First-principles data

According to r²SCAN, HfZrTiN3 [Fmm2] has a volume of the conventional unit cell (24 atoms) of 268.6 Å³ and a volume per atom of 11.19 Å³.
At the r²SCAN level, KFeInH6 [P312] shows a volume of the conventional unit cell (9 atoms) of 106.1 Å³.
At the SevenNet-l3i5+D3(BJ) (machine-learned potential) level, La2Ti2SiO9 [C2/m] shows a unit-cell volume (56 atoms) of 699.6 Å³.
At the r²SCAN level, SrPd2Al2 [P4/nmm] shows a cell volume of 200.4 Å³, a number of formula units Z of 2 and a volume per atom of 20.04 Å³.
At the r2SCAN+D3(BJ)-ATM level, Ta2V5 [I4/mmm] shows a unit cell volume of 204.1 Å³ and a number of atoms in the cell of 14.
According to PBEsol, KNaCuAs [Pmma] has a unit cell volume (16 atoms) of 382.9 Å³ and a volume per atom of 23.93 Å³.
At the HSE06 level, Y2CuAl3 [Cm] shows a volume of the unit cell (12 atoms) of 245.4 Å³.
At the r²SCAN level, WRh8 [I4/mmm] shows a volume of the conventional unit cell of 250.3 Å³ and a number of formula units Z of 2.
At the GFN1-xTB (tight binding) level, Ga6P3SbAs2 [Cm] shows a unit-cell volume of 574.0 Å³, a number of formula units Z of 2 and a volume per atom of 23.92 Å³.
According to r2SCAN+rVV10, Pb3ZrTi2O9 [P4mm] (remark: doubtful: it relaxed to a cell whose proportions differ from the given one's by over 8%) has a conventional cell volume of 197.6 Å³ and a number of atoms in the cell of 15.
At the r2SCAN+rVV10 level, In4ON3 [P-43m] shows a unit cell volume of 126.7 Å³ and a number of atoms in the cell of 8.
According to r²SCAN, V2GaC [R-3m] has a volume of the conventional unit cell (hexagonal axes, 12 atoms) of 143.0 Å³ and a volume per atom of 11.91 Å³.
According to r2SCAN+rVV10, CaPb3Te4 [R-3m] has a conventional cell volume (hexagonal axes, 24 atoms) of 811.0 Å³ and a volume per atom of 33.79 Å³.
At the r2SCAN+rVV10 level, Cs3Sn2O3Br [P-3m1] shows a unit cell volume of 257.0 Å³, a number of atoms in the cell of 9 and a volume per atom of 28.56 Å³.
According to r²SCAN, Ti3Re8Al [P3m1] has a unit cell volume (12 atoms) of 192.2 Å³.
According to optB88-vdW, ordered Na2Mo0.5W0.5O4 [F-43m] has a unit cell volume of 765.8 Å³ and a number of atoms in the cell of 56.
According to r2SCAN+U+rVV10, Y2Mo2O7 [I41/a] has a volume of the conventional unit cell (44 atoms) of 541.6 Å³ and a volume per atom of 12.31 Å³.
At the Stillinger-Weber (force field) level, Hg2STe [R3m] shows a cell volume V (hexagonal axes) of 348.2 Å³ and a number of atoms in the cell of 12.
According to r²SCAN, Gd3Mg3CuIn2 [P-62m] has a cell volume (Z = 1) of 221.3 Å³.
At the PET-OMAD-S (machine-learned potential) level, Mg2PI [R-3m] shows a volume of the unit cell (hexagonal axes) of 277.4 Å³ and a number of formula units Z of 3.
According to PET-OMat-S (machine-learned potential), Zn8S5Se2Te [P3m1] has a cell volume of 353.9 Å³, a number of formula units Z of 1 and a volume per atom of 22.12 Å³.
At the r²SCAN level, Ag6AsPO6 [R3] shows a cell volume (hexagonal axes) of 583.3 Å³ and a number of formula units Z of 3.
According to r²SCAN, Mg2TaN3 [Cmc21] has a conventional cell volume (Z = 4) of 316.3 Å³.
At the SevenNet-0 (machine-learned potential) level, TiVO4 [Pc] shows a cell volume V of 127.0 Å³ and a number of formula units Z of 2.